* Al$_{12}$Co$_{10}$Li$_{7}$Sr (space group P4/nmm): DFT (r2SCAN) cell volume V 883.2 Å³, number of formula units Z 2
* AsMnNi$_{6}$ (space group P4/mmm): DFT (r2SCAN) volume of the conventional unit cell 89.76 Å³, number of atoms in the cell 8
* NiNbF8 (space group P2/c): r2SCAN+rVV10 volume of the unit cell (40 atoms) 506.0 Å³
* Au2In (space group I4/mmm): DFT-PBEsol unit-cell volume 112.6 Å³, number of formula units Z 2
* C$_{7}$H$_{5}$As (space group Pc): HSE06+D3 unit-cell volume 337.4 Å³, number of atoms in the cell 26, volume per atom 12.98 Å³
* FeNi (space group P$\bar{6}$m2): DFT-PBEsol cell volume V 21.62 Å³, number of atoms in the cell 2
* Mg$_{3}$O$_{8}$Si$_{2}$Sn (space group C2/m): SevenNet-0 (machine-learned potential) conventional cell volume 352.2 Å³, number of atoms in the cell 28, volume per atom 12.58 Å³
* α-Pt$_{2}$Si: DFT (r2SCAN) volume of the conventional unit cell 92.64 Å³, number of formula units Z 2